First-principles data

| Formula | Space group | Functional | Result |
|---|---|---|---|
| Y4CrGa12 | Im-3m | r2SCAN | ⟨q<sub>Bader</sub>⟩(Y) 1.57 e; ⟨q<sub>Bader</sub>⟩(Cr) 0.46 e; ⟨q<sub>Bader</sub>⟩(Ga) -0.56 e |
| KPaPd<sub>2</sub>Sb<sub>2</sub> | P-3m1 | r2SCAN shifted to the HSE06 gap + SOC | refractive index extrapolated to infinite wavelength 4.44; ε<sub>inf</sub> 19.7; index of refraction n for 589 nm light 3.14; birefringence in the long-wavelength limit 1.302; Δn at 589 nm 0.459; lowest photon energy with direct absorption coefficient α<sub>dir</sub> ≥ 1 μm⁻¹ 0.73 eV |